{"compound": "Ba2NiAgZn6", "space_group": "Fm-3m", "method": "DFT-r2SCAN", "average volume of barium atoms by Bader partitioning [Å³]": 28.2, "average volume of nickel atoms by Bader partitioning [Å³]": 16.1, "average volume of silver atoms by Bader partitioning [Å³]": 23.7, "average volume of zinc atoms by Bader partitioning [Å³]": 21.9}
{"compound": "film of Cr(100) (Im-3m) on GeTe(100) (Fm-3m)", "method": "r2SCAN+rVV10 with HSE06 band edges", "remark": "this method failed a lab check: a barrier's change between two metals on one substrate", "Ec − EF at the interface [eV]": 0.27, "EF − Ev at the interface [eV]": 0.01}
{"compound": "TiZrSi2", "space_group": "Pmn2_1", "method": "r2SCAN+DMFT at 600 K with a fixed double counting, paramagnetic", "DMFT spectral gap in the paramagnetic state [eV]": 0.0, "DMFT mass enhancement": 1.08, "γ per formula unit (DMFT) [mJ/(mol K²)]": 2.5, "largest DMFT instantaneous on-site magnetic moment (z component) [Bohr magnetons]": 1.61, "max. long-lived local moment mz (DMFT, PM phase) [Bohr magnetons]": 0.03}
{"compound": "mercurous nitrate (HgNO3)", "space_group": "P2_1", "method": "HSE06+D3", "calculated VBM–CBM gap [eV]": 4.42}